Computed values

Pt3PrB (space group P4mm, #99), holes / DFT-HSE06 / largest ratio of power factor to scattering time at 300 K: 0.25 ×10¹⁰ W/(m K² s) / largest ratio of power factor to scattering time at 600 K: 0.65 ×10¹⁰ W/(m K² s) / largest ratio of power factor to scattering time at 900 K: 1.4 ×10¹⁰ W/(m K² s)
β-KSiH3, electrons / r2SCAN + spin-orbit coupling / peak relaxation-time-normalized power factor at 300 K with S at least 100 μV K⁻¹ in absolute value: 12 ×10¹⁰ W/(m K² s)
Ba2Ag2ZnO2Se2 (space group Cmce), holes / HSE06 + spin-orbit coupling / largest ratio of power factor to scattering time at 300 K: 4.7 ×10¹⁰ W/(m K² s) / largest ratio of power factor to scattering time at 600 K: 14 ×10¹⁰ W/(m K² s) / largest ratio of power factor to scattering time at 900 K: 24 ×10¹⁰ W/(m K² s)
ordered Hg0.5Zn0.5Te (space group Pmn21, #31), holes / HSE06 + spin-orbit coupling / peak relaxation-time-normalized power factor at 300 K with S at least 100 μV K⁻¹ in absolute value: 2.6 ×10¹⁰ W/(m K² s) / peak relaxation-time-normalized power factor at 600 K with S at least 100 μV K⁻¹ in absolute value: 11 ×10¹⁰ W/(m K² s)
YF3 (space group Cmcm, #63), electrons / HSE06 + spin-orbit coupling / largest ratio of power factor to scattering time at 300 K: 5.0 ×10¹⁰ W/(m K² s) / largest ratio of power factor to scattering time at 600 K: 14 ×10¹⁰ W/(m K² s) / largest ratio of power factor to scattering time at 900 K: 26 ×10¹⁰ W/(m K² s)
β-Li2SO4 (space group P21/c), holes / HSE06 + spin-orbit coupling (remark: The holes are so heavy that they may hop rather than move in bands, which the calculation assumes) / largest ratio of power factor to scattering time at 300 K: 8.1 ×10¹⁰ W/(m K² s) / largest ratio of power factor to scattering time at 600 K: 8.6 ×10¹⁰ W/(m K² s) / largest ratio of power factor to scattering time at 900 K: 8.0 ×10¹⁰ W/(m K² s)
C6H3Li2N3O7 (space group P21, #4), electrons / HSE06 + spin-orbit coupling / largest ratio of power factor to scattering time at 300 K: 7.2 ×10¹⁰ W/(m K² s) / largest ratio of power factor to scattering time at 600 K: 11 ×10¹⁰ W/(m K² s) / largest ratio of power factor to scattering time at 900 K: 11 ×10¹⁰ W/(m K² s)
InCdSbSe (space group R3m, #160), holes / r2SCAN + spin-orbit coupling (remark: The undoped crystal's own electrons and holes change the coefficient by 10 μV/K or more up to 10¹⁸ per cm³ at 300 K, up to 10¹⁹ at 600 K and up to 10²⁰ at 900 K, and the second set's often at heavier doping and lower temperature too. Those values, of which some even have their sign reversed, hang on the gap, and on giving electrons and holes the same relaxation time. r2SCAN usually makes a gap too narrow. HSE06 gives these bands a gap of 0.18 eV) / peak relaxation-time-normalized power factor at 900 K with S at least 100 μV K⁻¹ in absolute value: 15 ×10¹⁰ W/(m K² s)
ZnBa2TeO6 (space group Fm-3m, #225), holes / HSE06 + spin-orbit coupling / largest ratio of power factor to scattering time at 300 K: 31 ×10¹⁰ W/(m K² s) / largest ratio of power factor to scattering time at 600 K: 53 ×10¹⁰ W/(m K² s) / largest ratio of power factor to scattering time at 900 K: 61 ×10¹⁰ W/(m K² s)
TaVO5 (space group P4/n), electrons / r2SCAN + spin-orbit coupling / largest ratio of power factor to scattering time at 300 K: 11 ×10¹⁰ W/(m K² s) / largest ratio of power factor to scattering time at 600 K: 26 ×10¹⁰ W/(m K² s) / largest ratio of power factor to scattering time at 900 K: 40 ×10¹⁰ W/(m K² s)
YPdAs (space group Pnma), electrons / r2SCAN + spin-orbit coupling (remark: The undoped crystal's own electrons and holes change the coefficient by 10 μV/K or more up to 10¹⁹ per cm³ at 300 K, up to 10²⁰ at 600 K and up to 10²⁰ at 900 K, and the second set's often at heavier doping and lower temperature too. Those values hang on the gap, and on giving electrons and holes the same relaxation time. r2SCAN can close a real gap. HSE06 gives these bands a gap of 0.02 eV) / largest ratio of power factor to scattering time at 300 K: 18 ×10¹⁰ W/(m K² s) / largest ratio of power factor to scattering time at 600 K: 42 ×10¹⁰ W/(m K² s) / largest ratio of power factor to scattering time at 900 K: 59 ×10¹⁰ W/(m K² s)
ordered AgIn0.5Al0.5Se2 (space group I-4, #82), holes / HSE06 + spin-orbit coupling / peak relaxation-time-normalized power factor at 300 K with S at least 100 μV K⁻¹ in absolute value: 11 ×10¹⁰ W/(m K² s)
layered CoLiO2, holes / r2SCAN+U + spin-orbit coupling / largest ratio of power factor to scattering time at 300 K: 29 ×10¹⁰ W/(m K² s) / largest ratio of power factor to scattering time at 600 K: 46 ×10¹⁰ W/(m K² s) / largest ratio of power factor to scattering time at 900 K: 55 ×10¹⁰ W/(m K² s)
K2CuTaSe4 (space group Fddd), holes / HSE06 + spin-orbit coupling / largest ratio of power factor to scattering time at 300 K: 11 ×10¹⁰ W/(m K² s) / largest ratio of power factor to scattering time at 600 K: 28 ×10¹⁰ W/(m K² s) / largest ratio of power factor to scattering time at 900 K: 42 ×10¹⁰ W/(m K² s)
double perovskite Ca3TeO6, electrons / HSE06 + spin-orbit coupling / largest ratio of power factor to scattering time at 300 K: 3.5 ×10¹⁰ W/(m K² s) / largest ratio of power factor to scattering time at 600 K: 14 ×10¹⁰ W/(m K² s) / largest ratio of power factor to scattering time at 900 K: 26 ×10¹⁰ W/(m K² s)
Mg2HgS3 (space group Fdd2), holes / r2SCAN + spin-orbit coupling / largest ratio of power factor to scattering time at 300 K: 11 ×10¹⁰ W/(m K² s) / largest ratio of power factor to scattering time at 600 K: 24 ×10¹⁰ W/(m K² s) / largest ratio of power factor to scattering time at 900 K: 29 ×10¹⁰ W/(m K² s)
Cd3ZnS4 (space group P-43m), electrons / HSE06 + spin-orbit coupling / largest ratio of power factor to scattering time at 300 K: 1.7 ×10¹⁰ W/(m K² s) / largest ratio of power factor to scattering time at 600 K: 4.7 ×10¹⁰ W/(m K² s) / largest ratio of power factor to scattering time at 900 K: 8.4 ×10¹⁰ W/(m K² s)
GaMgTm (space group P-62m, #189), holes / r2SCAN + spin-orbit coupling (remark: The undoped crystal's own electrons and holes change the coefficient by 10 μV/K or more up to 10²⁰ per cm³ at 300 K, up to 10²¹ at 600 K and up to 10²¹ at 900 K, and the second set's often at heavier doping and lower temperature too. Those values, of which some even have their sign reversed, hang on the overlap, and on giving electrons and holes the same relaxation time. r2SCAN can close a real gap. In the DFT code and without spin-orbit coupling, HSE06 gives these bands no gap) / largest ratio of power factor to scattering time at 300 K: 2.3 ×10¹⁰ W/(m K² s) / largest ratio of power factor to scattering time at 600 K: 5.0 ×10¹⁰ W/(m K² s) / largest ratio of power factor to scattering time at 900 K: 4.8 ×10¹⁰ W/(m K² s)
Ge2O3 (space group R-3, #148), holes / HSE06 + spin-orbit coupling / peak relaxation-time-normalized power factor at 600 K with S at least 100 μV K⁻¹ in absolute value: 9.4 ×10¹⁰ W/(m K² s)
BaAuSb (space group P63/mmc), holes / r2SCAN + spin-orbit coupling (remark: The undoped crystal's own electrons and holes change the coefficient by 10 μV/K or more up to 10²⁰ per cm³ at 300 K, up to 10²⁰ at 600 K and up to 10²⁰ at 900 K, and the second set's often at heavier doping and lower temperature too. Those values, of which some even have their sign reversed, hang on the overlap, and on giving electrons and holes the same relaxation time. r2SCAN can close a real gap) / largest ratio of power factor to scattering time at 300 K: 2.9 ×10¹⁰ W/(m K² s) / largest ratio of power factor to scattering time at 600 K: 9.1 ×10¹⁰ W/(m K² s) / largest ratio of power factor to scattering time at 900 K: 20 ×10¹⁰ W/(m K² s)
Nb3AgO8 (space group Ibam, #72), holes / r2SCAN + spin-orbit coupling / largest ratio of power factor to scattering time at 300 K: 14 ×10¹⁰ W/(m K² s) / largest ratio of power factor to scattering time at 600 K: 21 ×10¹⁰ W/(m K² s) / largest ratio of power factor to scattering time at 900 K: 20 ×10¹⁰ W/(m K² s)
AlCsCl4 (space group Pnma, #62), holes / HSE06 + spin-orbit coupling (remark: The holes are so heavy that they may hop rather than move in bands, which the calculation assumes) / largest ratio of power factor to scattering time at 300 K: 7.4 ×10¹⁰ W/(m K² s) / largest ratio of power factor to scattering time at 600 K: 8.6 ×10¹⁰ W/(m K² s) / largest ratio of power factor to scattering time at 900 K: 9.2 ×10¹⁰ W/(m K² s)
alpha-SnO (space group P4/nmm), holes / HSE06 + spin-orbit coupling / largest ratio of power factor to scattering time at 300 K: 7.2 ×10¹⁰ W/(m K² s) / largest ratio of power factor to scattering time at 600 K: 18 ×10¹⁰ W/(m K² s) / largest ratio of power factor to scattering time at 900 K: 30 ×10¹⁰ W/(m K² s)
SrOHI (space group Pnma, #62), electrons / r2SCAN + spin-orbit coupling / largest ratio of power factor to scattering time at 300 K: 3.1 ×10¹⁰ W/(m K² s) / largest ratio of power factor to scattering time at 600 K: 15 ×10¹⁰ W/(m K² s) / largest ratio of power factor to scattering time at 900 K: 30 ×10¹⁰ W/(m K² s)
Ca2PN3 (space group Cmce, #64), electrons / HSE06 + spin-orbit coupling / largest ratio of power factor to scattering time at 300 K: 8.7 ×10¹⁰ W/(m K² s) / largest ratio of power factor to scattering time at 600 K: 27 ×10¹⁰ W/(m K² s) / largest ratio of power factor to scattering time at 900 K: 48 ×10¹⁰ W/(m K² s)
Bi2CsBr7 (space group P-1, #2), electrons / HSE06 + spin-orbit coupling / largest ratio of power factor to scattering time at 300 K: 8.0 ×10¹⁰ W/(m K² s) / largest ratio of power factor to scattering time at 600 K: 7.5 ×10¹⁰ W/(m K² s) / largest ratio of power factor to scattering time at 900 K: 6.7 ×10¹⁰ W/(m K² s)
CaAlSiH (space group P3m1), holes / r2SCAN + spin-orbit coupling (remark: The undoped crystal's own electrons and holes change the coefficient by 10 μV/K or more up to 10¹⁸ per cm³ at 600 K and up to 10¹⁹ at 900 K, and the second set's often at heavier doping and lower temperature too. Those values, of which some even have their sign reversed, hang on the gap, and on giving electrons and holes the same relaxation time. r2SCAN usually makes a gap too narrow. HSE06 gives these bands a gap of 0.89 eV) / peak relaxation-time-normalized power factor at 300 K with S at least 100 μV K⁻¹ in absolute value: 2.7 ×10¹⁰ W/(m K² s) / peak relaxation-time-normalized power factor at 600 K with S at least 100 μV K⁻¹ in absolute value: 11 ×10¹⁰ W/(m K² s)
GeS (space group P21/m, #11), holes / r2SCAN + spin-orbit coupling (remark: The undoped crystal's own electrons and holes change the coefficient by 10 μV/K or more up to 10¹⁹ per cm³ at 600 K and up to 10¹⁹ at 900 K, and the second set's often at heavier doping and lower temperature too. Those values hang on the gap, and on giving electrons and holes the same relaxation time. r2SCAN usually makes a gap too narrow. HSE06 gives these bands a gap of 0.47 eV) / peak relaxation-time-normalized power factor at 300 K with S at least 100 μV K⁻¹ in absolute value: 4.5 ×10¹⁰ W/(m K² s)
SnCaS2 (space group P21/m, #11), electrons / r2SCAN + spin-orbit coupling (remark: The undoped crystal's own electrons and holes change the coefficient by 10 μV/K or more up to 10¹⁸ per cm³ at 900 K, and the second set's often at heavier doping and lower temperature too. Those values hang on the gap, and on giving electrons and holes the same relaxation time. r2SCAN usually makes a gap too narrow. HSE06 gives these bands a gap of 0.81 eV) / peak relaxation-time-normalized power factor at 300 K with S at least 100 μV K⁻¹ in absolute value: 2.2 ×10¹⁰ W/(m K² s) / peak relaxation-time-normalized power factor at 600 K with S at least 100 μV K⁻¹ in absolute value: 6.4 ×10¹⁰ W/(m K² s) / peak relaxation-time-normalized power factor at 900 K with S at least 100 μV K⁻¹ in absolute value: 16 ×10¹⁰ W/(m K² s)
SnGa2MgO6 (space group R3, #146), electrons / HSE06 + spin-orbit coupling / largest ratio of power factor to scattering time at 300 K: 2.2 ×10¹⁰ W/(m K² s) / largest ratio of power factor to scattering time at 600 K: 6.0 ×10¹⁰ W/(m K² s) / largest ratio of power factor to scattering time at 900 K: 11 ×10¹⁰ W/(m K² s)
ZrPbO3 (space group Imma, #74), electrons / HSE06 + spin-orbit coupling / largest ratio of power factor to scattering time at 300 K: 2.6 ×10¹⁰ W/(m K² s) / largest ratio of power factor to scattering time at 600 K: 7.2 ×10¹⁰ W/(m K² s) / largest ratio of power factor to scattering time at 900 K: 13 ×10¹⁰ W/(m K² s)
Zr2BaLiF11 (space group I4/m, #87), holes / r2SCAN + spin-orbit coupling (remark: The holes are so heavy that they may hop rather than move in bands, which the calculation assumes) / largest ratio of power factor to scattering time at 300 K: 5.2 ×10¹⁰ W/(m K² s) / largest ratio of power factor to scattering time at 600 K: 4.5 ×10¹⁰ W/(m K² s) / largest ratio of power factor to scattering time at 900 K: 4.2 ×10¹⁰ W/(m K² s)